Computed values

Compound & Symmetry & Method & Result \\
\hline
Sr2SO5 & C2 & r2SCAN & volume of the conventional unit cell 247.9 Å³; number of atoms in the cell 16 \\
Ca3PbSn2O9 & P-3m1 & MACE-MPA-0 (machine-learned potential) & unit cell volume 214.4 Å³; number of formula units Z 1; volume per atom 14.29 Å³ \\
MnFeGe2 & Pmn21 & r2SCAN & cell volume 115.6 Å³; number of atoms in the cell 8 \\
rhombohedral ordered Mg$_{0.5}$Zn$_{0.5}$S & R3m, rhombohedral & r2SCAN & cell volume V (hexagonal axes, 12 atoms) 252.5 Å³ \\